First-principles data

formula  symmetry  theory  result
Pt2Cu3Au  P4/mmm  r2SCAN  elastic constant (C11) 287 GPa; elastic constant (C12) 137 GPa; elastic constant (C13) 175 GPa; elastic constant (C33) 205 GPa; elastic constant (C44) 88.2 GPa; elastic constant (C66) 56.5 GPa
CaLaNi2In4  Amm2  r2SCAN  elastic constant (C44) 25.5 GPa; elastic constant (C55) 34.7 GPa; elastic constant (C66) 62.6 GPa
Ni3IrZn4  Pmmm  r2SCAN  elastic constant (C11) 221 GPa; elastic constant (C12) 169 GPa; elastic constant (C13) 167 GPa; elastic constant (C22) 307 GPa; elastic constant (C23) 80.9 GPa; elastic constant (C33) 298 GPa
C4NbTa2Ti  P2/m, monoclinic  r2SCAN  elastic constant (C46) 35.4 GPa
Cu2O5Pt  C2/c, monoclinic  r2SCAN  elastic constant (C11) 238 GPa; elastic constant (C12) 127 GPa; elastic constant (C13) 136 GPa; elastic constant (C22) 315 GPa; elastic constant (C23) 137 GPa; elastic constant (C33) 311 GPa
monoclinic Al3B4GdO12  C2, monoclinic  r2SCAN  elastic constant (C46) 12.3 GPa
Ag4Sc5Y  P4/mmm, tetragonal  r2SCAN  elastic constant (C11) 105 GPa; elastic constant (C12) 54.4 GPa; elastic constant (C13) 58.9 GPa; elastic constant (C33) 99.7 GPa; elastic constant (C44) 42.5 GPa; elastic constant (C66) 37.3 GPa
Ag3F3MoO3  R3, rhombohedral  r2SCAN  elastic constant (C11) 111 GPa; elastic constant (C12) 86.5 GPa; elastic constant (C13) 48.8 GPa; elastic constant (C33) 52.7 GPa; elastic constant (C44) 9.5 GPa; elastic constant (C14) -1.7 GPa
NbNi3Zn2  P4/mmm, tetragonal  r2SCAN  elastic constant (C11) 258 GPa; elastic constant (C12) 130 GPa; elastic constant (C13) 161 GPa; elastic constant (C33) 219 GPa; elastic constant (C44) 124 GPa; elastic constant (C66) 73.2 GPa
C10H20O2  P21, monoclinic  r2SCAN+rVV10  elastic constant (C46) -0.5 GPa
Al3Cu2NiSc2Y  Amm2, orthorhombic  r2SCAN  elastic constant (C44) 46.0 GPa; elastic constant (C55) 79.5 GPa; elastic constant (C66) 59.7 GPa
Mg7Al22O40  Cm  r2SCAN  elastic constant (C46) -47.0 GPa
In2S3  R-3, rhombohedral  r2SCAN  elastic constant (C15) 2.7 GPa
Cl6Ga4H  Pmn21, orthorhombic  r2SCAN+rVV10  elastic constant (C44) 8.8 GPa; elastic constant (C55) 5.6 GPa; elastic constant (C66) 10.3 GPa
Ag3Ba2In2  Cmcm, orthorhombic  r2SCAN  elastic constant (C44) 14.7 GPa; elastic constant (C55) 30.1 GPa; elastic constant (C66) 9.1 GPa
Cu4Si4Zr3  Immm, orthorhombic  r2SCAN  elastic constant (C44) 71.3 GPa; elastic constant (C55) 88.3 GPa; elastic constant (C66) 128 GPa
La4RuSn3  Pmm2, orthorhombic  r2SCAN  elastic constant (C11) 84.0 GPa; elastic constant (C12) 43.8 GPa; elastic constant (C13) 38.0 GPa; elastic constant (C22) 82.2 GPa; elastic constant (C23) 35.9 GPa; elastic constant (C33) 109 GPa
AlAuSr2  R3m, rhombohedral  r2SCAN+rVV10  elastic constant (C11) 56.8 GPa; elastic constant (C12) 20.7 GPa; elastic constant (C13) 14.9 GPa; elastic constant (C33) 22.9 GPa; elastic constant (C44) 6.6 GPa; elastic constant (C14) 3.1 GPa
As3InNi4Sr2  P-4m2, tetragonal  r2SCAN  elastic constant (C11) 151 GPa; elastic constant (C12) 57.9 GPa; elastic constant (C13) 77.2 GPa; elastic constant (C33) 142 GPa; elastic constant (C66) 41.7 GPa
alpha-KO8W2Y  -  r2SCAN  elastic constant (C46) -16.4 GPa
Ge2Pd  Pnnm, orthorhombic  r2SCAN  elastic constant (C11) 214 GPa; elastic constant (C12) 104 GPa; elastic constant (C13) 73.8 GPa; elastic constant (C22) 186 GPa; elastic constant (C23) 74.6 GPa; elastic constant (C33) 138 GPa
Er4FNa5O16Si4  I-4, tetragonal  r2SCAN  elastic constant (C16) -8.6 GPa
CrCuSnTe4  Imma, orthorhombic  r2SCAN+rVV10  elastic constant (C44) 27.4 GPa; elastic constant (C55) 27.2 GPa; elastic constant (C66) 19.2 GPa
C8H18N3OP  P-1, triclinic  r2SCAN+rVV10  elastic constant (C44) 6.5 GPa; elastic constant (C55) 3.1 GPa; elastic constant (C66) 6.0 GPa; elastic constant (C14) 1.0 GPa; elastic constant (C15) 2.0 GPa; elastic constant (C16) 2.8 GPa